Simulation summary

In the lab, CdTe (F-43m) shows a refractive index of 2.7 (mid-IR optics). In the lab, CdTe (zincblende, F-43m) shows an electronic permittivity of 7.1 (300 K). With r²SCAN+rVV10 shifted to the HSE06 gap, we obtain for the cadmium telluride CdTe in Pnma, orthorhombic a long-wavelength refractive index of 2.82, an ε_∞ of 7.98, an index of refraction n for 589 nm light of 3.34, a birefringence Δn at long wavelengths of 0.031, a birefringence at a wavelength of 589 nm of 0.295 and a direct absorption onset at α = 1 μm⁻¹ of 1.76 eV.
Calculations on the cesium thallium telluride CsTlTe in C2/m, monoclinic with r²SCAN+rVV10 shifted to the HSE06 gap yield a long-wavelength refractive index of 2.52, an ε_∞ of 6.34, an index of refraction n for 589 nm light of 3.05, a birefringence Δn at long wavelengths of 0.107, a birefringence at a wavelength of 589 nm of 0.437 and a direct absorption onset at α = 1 μm⁻¹ of 1.92 eV.
With r²SCAN+rVV10 shifted to the HSE06 gap, we obtain for (N2H6)(C2O2N8) in P-1 a long-wavelength refractive index of 1.82, an ε_∞ of 3.33, an index of refraction n for 589 nm light of 1.87, a birefringence Δn at long wavelengths of 0.465, a birefringence at a wavelength of 589 nm of 0.506 and a constringence of 24.
With r²SCAN shifted to the HSE06 gap, we obtain for the lithium gallium nitride Li3GaN2 in Ia-3, cubic a long-wavelength refractive index of 2.12, an ε_∞ of 4.50, an index of refraction n for 589 nm light of 2.19, a constringence of 23, a direct absorption onset at α = 1 μm⁻¹ of 3.77 eV and a computed absorption onset energy minus bandgap of 0.02 eV.
With r²SCAN+rVV10 shifted to the HSE06 gap, we obtain for C12H12N2S2 in P21, monoclinic a long-wavelength refractive index of 1.88, an ε_∞ of 3.54, an index of refraction n for 589 nm light of 1.96, a birefringence Δn at long wavelengths of 0.504, a birefringence at a wavelength of 589 nm of 0.610 and a constringence of 14.
Calculations on C16H16N4O in P-1, triclinic with r²SCAN+rVV10 shifted to the HSE06 gap yield a long-wavelength refractive index of 1.86, an ε_∞ of 3.45, an index of refraction n for 589 nm light of 1.97, a birefringence Δn at long wavelengths of 0.505, a birefringence at a wavelength of 589 nm of 0.706 and a direct absorption onset at α = 1 μm⁻¹ of 3.17 eV.
Calculations on the actinium nickel iridium oxide AcNiIrO6 in P312, trigonal with r²SCAN+U shifted to the HSE06 gap yield a long-wavelength refractive index of 2.71, an ε_∞ of 7.33, an index of refraction n for 589 nm light of 3.08, a birefringence Δn at long wavelengths of 0.347, a birefringence at a wavelength of 589 nm of 0.872 and a direct absorption onset at α = 1 μm⁻¹ of 1.75 eV.
With r²SCAN+U shifted to the HSE06 gap, we obtain for the barium aluminum tungsten oxide Ba2AlWO6 in I4/mmm, tetragonal a long-wavelength refractive index of 2.18, an ε_∞ of 4.77, an index of refraction n for 589 nm light of 2.27, a birefringence Δn at long wavelengths of 0.070, a birefringence at a wavelength of 589 nm of 0.056 and a direct absorption onset at α = 1 μm⁻¹ of 2.86 eV.